Calculated properties

According to HSEsol, Sr7Ga16CrTe16Se16 [P2] (remark: the magnetic order is undecided) has a total magnetic moment of 4.00 μB per formula unit.
At the r2SCAN level, AlSiAs [R3m, rhombohedral] shows a total magnetic moment of 0.00 μB per formula unit.
At the r2SCAN+rVV10 level, lithium orthovanadate [P-43m, cubic] shows a total magnetic moment of 0.00 μB per formula unit.
At the rev-vdW-DF2 level, cobalt aluminide [Cm, monoclinic] shows a total magnetic moment of 0.15 μB per formula unit.
According to HSE06+D3, Ag2InGaPo4 [I-4, tetragonal] has a total magnetic moment of 0.00 μB per formula unit.
According to r2SCAN, Sc4RuCo [P4/mmm, tetragonal] has a total magnetic moment of 0.95 μB per formula unit.
According to HSE06, barium cuprate [Cmcm, orthorhombic] (remark: other calculations of this phase find no net moment) has a total magnetic moment of 1.0 μB per formula unit.
According to r2SCAN, LiBaI3 [Cmcm, orthorhombic] has a total magnetic moment of 0.00 μB per formula unit.
According to PBE, Y2Co7 [R-3m] has a total magnetic moment of 8.86 μB per formula unit.
At the r2SCAN+rVV10 level, Ti3Ge [I-4, tetragonal] (remark: the magnetic order is undecided) shows a total magnetic moment of 0.00 μB per formula unit.
At the r2SCAN+rVV10 level, Ge9As [P3m1, trigonal] shows a total magnetic moment of 0.00 μB per formula unit.
According to r2SCAN, Ru2HfGa [Fm-3m, cubic] has a total magnetic moment of 0.00 μB per formula unit.
According to rev-vdW-DF2, 2H-niobium disulfide [P63/mmc, hexagonal] has a total magnetic moment of 0.00 μB per formula unit.
At the r2SCAN+U level, Ba3FeO5 [Pnma, orthorhombic] shows a total magnetic moment of 0.00 μB per formula unit.
According to r2SCAN, Sr6Si2O [P21/c] has a total magnetic moment of 0.00 μB per formula unit.
According to r2SCAN, Gd2Fe2I [P63/mmc, hexagonal] (remark: the magnetic order is undecided) has a total magnetic moment of 11.5 μB per formula unit.